Computed values

| crystal | space group | method | result |
|---|---|---|---|
| tetragonal SrFe2S4 | I4/m | HSE | conventional cell volume (Z = 2) 333.2 Å³ |
| tetragonal TiMoPt4Ag2 | P-4m2 | r²SCAN | volume of the conventional unit cell 126.6 Å³; number of atoms in the cell 8; volume per atom 15.82 Å³ |
| CdI2-type TiTe2 | - | rVV10 | cell volume V 83.89 Å³; number of atoms in the cell 3 |
| tetragonal CaNiAs | I41md | r²SCAN | cell volume V (Z = 4) 228.0 Å³ |